First-principles data

r²SCAN and r²SCAN+rVV10 predicts that BaSeS2 in P-421m has a largest Pockels coefficient of 0.94 pm/V, a largest n3r of 15.2 pm/V and a largest n3r over the permittivity along the field of 1.32 pm/V.
r²SCAN and r²SCAN+rVV10 gives 3R-WSe2 in R3m, No. 160 a largest Pockels coefficient of 1.23 pm/V, a largest n3r of 26.7 pm/V and a largest n3r over the permittivity along the field of 3.07 pm/V.
r2SCAN predicts that GeRuS in Pmn21 has a largest Pockels coefficient of 4.59 pm/V, a largest n3r of 425 pm/V and a largest n3r over the permittivity along the field of 15.6 pm/V.
r2SCAN gives MgZn2O3 in Cc, No. 9 a largest Pockels coefficient of 2.47 pm/V, a largest n3r of 17.5 pm/V and a largest n3r over the permittivity along the field of 2.32 pm/V.
r2SCAN predicts that Y2Cu2O2SeS in P4mm has a largest Pockels coefficient of 1.10 pm/V, a largest n3r of 18.0 pm/V and a largest n3r over the permittivity along the field of 1.00 pm/V.
r2SCAN gives Pr3Si6N11 in P4bm a largest Pockels coefficient of 1.97 pm/V, a largest n3r of 23.5 pm/V and a largest n3r over the permittivity along the field of 2.04 pm/V.
r2SCAN gives AuSiP in R3m a largest Pockels coefficient of 1.04 pm/V, a largest n3r of 48.3 pm/V and a largest n3r over the permittivity along the field of 3.66 pm/V.
r²SCAN and r²SCAN+rVV10 gives K2S2 in P-62m, No. 189 a largest Pockels coefficient of 0.02 pm/V, a largest n3r of 0.08 pm/V and a largest n3r over the permittivity along the field of 0.02 pm/V.
r2SCAN predicts that Sr2ScAlO5 in Ima2, No. 46 has a largest Pockels coefficient of 2.19 pm/V, a largest n3r of 14.7 pm/V and a largest n3r over the permittivity along the field of 0.65 pm/V.
r2SCAN predicts that Ca2ZrF8 in I-42m, No. 121 has a largest Pockels coefficient of 0.92 pm/V, a largest n3r of 3.15 pm/V and a largest n3r over the permittivity along the field of 0.28 pm/V.
r2SCAN gives CdGaON in Pca21 a largest Pockels coefficient of 3.73 pm/V, a largest n3r of 50.8 pm/V and a largest n3r over the permittivity along the field of 3.97 pm/V.
r2SCAN gives AlNbO4 in Pnc2, No. 30 a largest Pockels coefficient of 5.31 pm/V, a largest n3r of 49.7 pm/V and a largest n3r over the permittivity along the field of 2.83 pm/V.
r2SCAN gives SnGeO4 in I41md a largest Pockels coefficient of 0.21 pm/V, a largest n3r of 1.88 pm/V and a largest n3r over the permittivity along the field of 0.19 pm/V.
r2SCAN gives Cu2AlBSe4 in I-4, No. 82 a largest Pockels coefficient of 1.01 pm/V, a largest n3r of 22.0 pm/V and a largest n3r over the permittivity along the field of 2.32 pm/V.
r²SCAN+rVV10 gives SbSBr in Pnma, No. 62 a largest Pockels coefficient of 0.00 pm/V, a largest n3r of 0.00 pm/V and a largest n3r over the permittivity along the field of 0.00 pm/V.
r²SCAN and r²SCAN+rVV10 predicts that Ga2Te2Se in Cc, No. 9 has a largest Pockels coefficient of 9.08 pm/V, a largest n3r of 221 pm/V and a largest n3r over the permittivity along the field of 16.9 pm/V.